Simulation summary

When Bi2Si3O9 in #176 is calculated with DFT-r2SCAN, the heat capacity per unit mass at room temperature is 0.367 kJ/(kg K).
When CdSiP2 chalcopyrite is calculated with DFT-r2SCAN, the heat capacity per unit mass at room temperature is 0.422 kJ/(kg K).
We ran DFT-r2SCAN on Ta7GdO19 in #188 and found that its heat capacity per unit mass at room temperature is 0.295 kJ/(kg K).
We ran DFT-r2SCAN on dolomite-type SrSn(BO3)2 in R-3 and found that its heat capacity per unit mass at room temperature is 0.496 kJ/(kg K).
We ran DFT-r2SCAN on ZnCdS2 in #26 and found that its heat capacity per unit mass at room temperature is 0.380 kJ/(kg K).
We ran DFT-r2SCAN on BeP2 in C2/c and found that its heat capacity per unit mass at room temperature is 0.776 kJ/(kg K).
We ran DFT-r2SCAN on orthorhombic Ta3N5 and found that its heat capacity per unit mass at room temperature is 0.237 kJ/(kg K).